1. Ag3PbZn2O6 in C2/m: r2SCANh magnetic moment per formula unit 1.00 μB
2. LuMn2SiN in Cmcm: r2SCAN net moment per formula unit 0.00 μB
3. rock-salt LaO in #225: r2SCAN+rVV10 total spin moment 0.00 μB per formula unit
4. BiSnSbO6 in #149: r2SCAN net moment 0.00 μB/formula unit